Calculated properties

| compound | space group | method | remark | result |
|---|---|---|---|---|
| CaLaRh4In2 | P-6m2 | DFT-PBEsol | - | volume of the conventional unit cell 157.4 Å³; number of atoms in the cell 8 |
| Nb | Im-3m | DFT (LDA) | - | volume of the conventional unit cell 34.88 Å³; number of atoms in the cell 2 |
| MoNbCSi | #25 | DFT (r2SCAN) | - | volume of the conventional unit cell (4 atoms) 54.70 Å³ |
| AlGa3As4 | #156 | DFT-PBEsol | - | volume of the conventional unit cell 181.6 Å³; number of formula units Z 1 |
| Au6CrHf | #123 | DFT-PBEsol | not the ground state | volume of the conventional unit cell (Z = 1) 138.0 Å³ |
| SnNbS2Se2 | #2 | r²SCAN+D3(BJ) | - | volume of the conventional unit cell 140.2 Å³; number of formula units Z 1 |
| Ta4CuGa | I422 | DFT-PBEsol | - | volume of the conventional unit cell (12 atoms) 192.9 Å³; volume per atom 16.07 Å³ |
| Ni3Eu | #166 | SevenNet-0 (machine-learned potential) | - | volume of the conventional unit cell (hexagonal axes) 205.5 Å³; number of formula units Z 3 |
| Ba6SnGeO2 | Fm-3m | DFT (LDA) | - | volume of the conventional unit cell (40 atoms) 1197 Å³ |
| HgAl4Sb4Te | Cm | hybrid DFT (HSE06) | - | volume of the conventional unit cell 607.6 Å³; number of atoms in the cell 20 |
| K2NaRhH6 | P-3m1 | BLYP | - | volume of the conventional unit cell (10 atoms) 178.7 Å³ |
| BiIn4 | #164 | DFT (r2SCAN) | - | volume of the conventional unit cell 139.2 Å³; number of formula units Z 1 |
| GaCu2BSi2 | #187 | DFT-PBEsol | - | volume of the conventional unit cell (6 atoms) 81.30 Å³ |
| In11Sc3Rb12O26 | #146 | DFT (r2SCAN) | - | volume of the conventional unit cell (hexagonal axes) 2418 Å³; number of formula units Z 3 |
| D019 Mn3Ga | P63/mmc | DFT (r2SCAN) | - | volume of the conventional unit cell 116.2 Å³; number of atoms in the cell 8 |
| CaSrNI | #164 | r²SCAN+rVV10+SOC | - | volume of the conventional unit cell 195.5 Å³; number of formula units Z 2; volume per atom 24.44 Å³ |
| YKS2 | #166 | PET-OMat-S (machine-learned potential) | - | volume of the conventional unit cell (hexagonal axes, Z = 3) 314.2 Å³ |
| TiMg4Ge3O12 | #146 | hybrid DFT (HSE06) | - | volume of the conventional unit cell (hexagonal axes, 60 atoms) 588.0 Å³ |
| Pt5Ba | #191 | DFT (r2SCAN) | - | volume of the conventional unit cell 116.4 Å³; number of formula units Z 1 |
| GaCu6Ge | #25 | DFT (r2SCAN) | - | volume of the conventional unit cell (8 atoms) 98.00 Å³ |
| ordered In0.375Ga0.5Al0.125P | #6 | DFT-PBEsol | - | volume of the conventional unit cell 352.8 Å³; number of atoms in the cell 16; volume per atom 22.05 Å³ |
| OsReWB | #36 | DFT (r2SCAN) | - | volume of the conventional unit cell (Z = 4) 199.4 Å³ |
| CdTl2GeS4 | #121 | DFT (r2SCAN) | - | volume of the conventional unit cell 403.3 Å³; number of atoms in the cell 16 |
| PdSr2Si | #160 | r²SCAN+rVV10 | - | volume of the conventional unit cell (hexagonal axes) 392.5 Å³; number of formula units Z 3; volume per atom 32.71 Å³ |